Computed values

According to r2SCAN+rVV10, BaSr2As4 (space group Fdd2) has a me* (DOS) of 0.73 mₑ, a Nc at 300 K of 1.6e+19 per cm³, an energy separation between the two lowest conduction bands of 0.13 eV, a mh* of 2.0 mₑ, a valence band DOS mass of 4.1 mₑ and a hole effective density of states (Nv) at 300 K of 2.1e+20 per cm³.